Ti4SiCN2 [Pmm2, orthorhombic]
functional: DFT-PBEsol
polycrystalline shear modulus in the Voigt-Reuss-Hill approximation: 30.69 GPa
Young's modulus E in the Hill approximation: 85.98 GPa
VRH Poisson's ratio: 0.401
isotropic aggregate V_P: 6.598 km s⁻¹
transverse wave speed c_T in a polycrystalline solid: 2.688 km s⁻¹
Debye temperature derived from elastic moduli: 388.5 K

AuAg3Pd4Sc4 [Imm2, orthorhombic]
functional: PET-MAD-S 1.6 (machine-learned potential)
polycrystalline shear modulus in the Voigt-Reuss-Hill approximation: 39.82 GPa
Young's modulus E in the Hill approximation: 105.8 GPa
maximum zone-centre vibrational frequency of the computational cell: 239.3 1/cm
mixing enthalpy with respect to I4mm ScPdAg and I4mm ScPdAu: -3.655 meV per atom
VRH Poisson's ratio: 0.329
isotropic aggregate V_P: 4.202 km s⁻¹

V3MgN [Pm-3m, cubic], on the lattice of MgTi3N
functional: PET-OMat-S (machine-learned potential)
polycrystalline shear modulus in the Voigt-Reuss-Hill approximation: 13.41 GPa
Young's modulus E in the Hill approximation: 39.00 GPa
elastic stiffness constant C11: 147.2 GPa
elastic stiffness constant C12: 140.6 GPa
elastic stiffness constant C44: 30.68 GPa
VRH Poisson's ratio: 0.455

PoBiBr [P3m1]
functional: r2SCAN+D3(BJ)
polycrystalline shear modulus in the Voigt-Reuss-Hill approximation: 13.33 GPa
Young's modulus E in the Hill approximation: 33.82 GPa
elastic stiffness constant C11: 53.42 GPa
elastic stiffness constant C12: 15.62 GPa
elastic stiffness constant C13: 14.77 GPa

KCN6O2 [P-1]
functional: DFT-PBEsol
polycrystalline shear modulus in the Voigt-Reuss-Hill approximation: 7.45 GPa
Young's modulus E in the Hill approximation: 19.42 GPa
VRH Poisson's ratio: 0.303
isotropic aggregate V_P: 3.538 km s⁻¹
transverse wave speed c_T in a polycrystalline solid: 1.880 km s⁻¹

Ga7PSb6 [I-4m2]
functional: DFT-PBEsol
polycrystalline shear modulus in the Voigt-Reuss-Hill approximation: 31.91 GPa
Young's modulus E in the Hill approximation: 80.07 GPa
elastic stiffness constant C11: 100.9 GPa
elastic stiffness constant C12: 23.85 GPa
elastic stiffness constant C13: 39.08 GPa
elastic stiffness constant C33: 83.87 GPa

AlCu2W [P4/mmm, tetragonal]
functional: PET-OMAD-S (machine-learned potential)
remark: doubtful: it relaxed to a cell whose proportions differ from the given one's by over 8%
polycrystalline shear modulus in the Voigt-Reuss-Hill approximation: 65.93 GPa
Young's modulus E in the Hill approximation: 174.5 GPa
elastic stiffness constant C11: 269.9 GPa
elastic stiffness constant C12: 107.4 GPa
elastic stiffness constant C13: 145.5 GPa
elastic stiffness constant C33: 171.1 GPa

CuRh2Ti [P4/mmm, tetragonal]
functional: PET-OMat-S (machine-learned potential)
polycrystalline shear modulus in the Voigt-Reuss-Hill approximation: 74.59 GPa
Young's modulus E in the Hill approximation: 198.0 GPa
elastic stiffness constant C11: 261.6 GPa
elastic stiffness constant C12: 132.8 GPa
elastic stiffness constant C13: 175.2 GPa
elastic stiffness constant C33: 231.2 GPa